Simulation summary

DFT-r2SCAN gives the (112) surface of Sr3SiO5 in I4/mcm a molecular CH4 adsorption energy (DFT, r2SCAN) of -0.21 eV.
DFT-r2SCAN gives the tetragonal CdAsP(001) surface in P4_32_12, No. 96 a molecular CH4 adsorption energy (DFT, r2SCAN) of -0.11 eV.